DFT results

Within DFT-r2SCAN, Ca2Ir3AlSi4 (space group P-4m2) is found to have an average QTAIM atomic volume of Ca of 12.5 Å^3, an average QTAIM atomic volume of Ir of 26.4 Å^3, an average QTAIM atomic volume of Al of 6.7 Å^3 and an average QTAIM atomic volume of Si of 14.7 Å^3.
Within r2SCAN+rVV10, SrPtBi (space group P-6m2) is found to have an average QTAIM atomic volume of Sr of 19.3 Å^3, an average QTAIM atomic volume of Pt of 31.3 Å^3 and an average QTAIM atomic volume of Bi of 31.9 Å^3.